Computed values

* chromous fluoride in P21/c: SCAN (remark: other calculations of this phase find no net moment) total magnetic moment 4.00 μB per formula unit
* Ba2PbTi4SnO12 in Pmm2: DFT (r2SCAN) total magnetic moment 0.00 μB per formula unit
* Cs2Si2Te5 in C2/c: r²SCAN+rVV10 total magnetic moment 0.00 μB per formula unit
* KHg(CO3)F in P-6: DFT (r2SCAN) total magnetic moment 0.00 μB per formula unit
* Fe2PtPd3Ir2 in Pmmm: DFT (r2SCAN) (remark: another spin order may be lower) total magnetic moment 9.30 μB per formula unit
* Mn3Sn in P63/mmc: DFT-LDA (remark: other calculations of this phase find no net moment) total magnetic moment 4.87 μB per formula unit
* Cs4LiFeBr8 in P4/mmm: DFT (PBE) (remark: another spin order may be lower) total magnetic moment 2.84 μB per formula unit
* MgZnNF in I41md: hybrid DFT (HSE06) total magnetic moment 0.00 μB per formula unit
* Tl3TiF6 in Fm-3m: DFT-LDA (remark: another spin order may be lower) total magnetic moment 0.66 μB per formula unit
* Cs3CoFeO5 in C2221: r²SCAN+U total magnetic moment 0.00 μB per formula unit
* Sr3Ag6Sn5 in Immm: r²SCAN+rVV10 total magnetic moment 0.00 μB per formula unit
* Ti6Nb2N in P-3m1: DFT (r2SCAN) total magnetic moment 0.00 μB per formula unit